Calculated properties

We ran r2SCAN on Y5Sn2Si2 (Cmce, No. 64) and found that its E_hull is 33 meV/atom, its energy of cohesion is 4.90 eV/atom, its D(EF) is 0.38 per eV per atom, its bare electronic specific heat coefficient γ is 8.01 mJ/(mol K²), its mass density is 5.22 g/cm3 and its spin-orbit-corrected formation energy per atom is -0.855 eV/atom.
We ran r2SCAN on Ca2Pt4GeSb3 (P-4m2, No. 115) and found that its E_hull is 90 meV/atom, its energy of cohesion is 4.61 eV/atom, its D(EF) is 0.49 per eV per atom, its bare electronic specific heat coefficient γ is 11.7 mJ/(mol K²), its mass density is 9.94 g/cm3 and its spin-orbit-corrected formation energy per atom is -0.741 eV/atom.
We ran r2SCAN on Ti2NiIn (P4/mmm) and found that its E_hull is 82 meV/atom, its energy of cohesion is 4.39 eV/atom, its D(EF) is 0.71 per eV per atom, its bare electronic specific heat coefficient γ is 6.64 mJ/(mol K²) and its mass density is 6.88 g/cm3.
When Ba6NiPt2 (C2/m, No. 12) is calculated with r2SCAN+rVV10, the E_hull is 69 meV/atom, the energy of cohesion is 3.80 eV/atom, the D(EF) is 0.46 per eV per atom, the bare electronic specific heat coefficient γ is 9.81 mJ/(mol K²), the mass density is 5.40 g/cm3 and the spin-orbit-corrected formation energy per atom is -0.373 eV/atom.
When Ti5Mn2Ga (I4/mmm, No. 139) is calculated with r2SCAN, the E_hull is 20 meV/atom, the energy of cohesion is 4.30 eV/atom, the D(EF) is 0.65 per eV per atom, the bare electronic specific heat coefficient γ is 12.24 mJ/(mol K²) and the mass density is 5.81 g/cm3.
When Pd3Bi2S2 (I2_13, No. 199) is calculated with r2SCAN, the E_hull is 0.0 meV/atom, the energy of cohesion is 3.64 eV/atom, the D(EF) is 0.22 per eV per atom, the bare electronic specific heat coefficient γ is 3.57 mJ/(mol K²), the mass density is 9.02 g/cm3 and the spin-orbit-corrected formation energy per atom is -0.361 eV/atom.
We ran r2SCAN on ZrPd4Sn (Cmmm, No. 65) and found that its E_hull is 60 meV/atom, its energy of cohesion is 4.90 eV/atom, its D(EF) is 0.41 per eV per atom, its bare electronic specific heat coefficient γ is 5.82 mJ/(mol K²), its mass density is 10.49 g/cm3 and its spin-orbit-corrected formation energy per atom is -0.667 eV/atom.
When Sc3RhAl3Si2 (P-62m) is calculated with r2SCAN, the E_hull is 0.0 meV/atom, the energy of cohesion is 5.08 eV/atom, the D(EF) is 0.31 per eV per atom, the bare electronic specific heat coefficient γ is 6.48 mJ/(mol K²) and the mass density is 4.08 g/cm3.